Computed values

Formula; Symmetry; Functional; Result
ErCu4Al; Cmmm; DFT (r2SCAN); "volume of the conventional unit cell 177.6 Å³; number of formula units Z 2"
NaLuOsH6; F-43m; DFT (r2SCAN); "unit cell volume 332.3 Å³; number of formula units Z 4; volume per atom 9.230 Å³"
La2Ni2Zn15; R-3m; DFT (r2SCAN); "cell volume V (hexagonal axes, 57 atoms) 902.3 Å³; volume per atom 15.83 Å³"
CdSiP2 chalcopyrite; -; hybrid DFT (HSE06); cell volume (Z = 4) 339.8 Å³
CoTaTe2; P21/c; DFT-PBE; unit-cell volume (Z = 4) 392.3 Å³
PaSO; F-43m; DFT-PBEsol; unit cell volume (12 atoms) 211.9 Å³
3R-InSe; -; rev-vdW-DF2; "unit cell volume (hexagonal axes, 12 atoms) 358.0 Å³; volume per atom 29.83 Å³"
ZnAl2Se2S2; P-4; hybrid DFT (HSE06); "unit cell volume 316.6 Å³; number of formula units Z 2; volume per atom 22.61 Å³"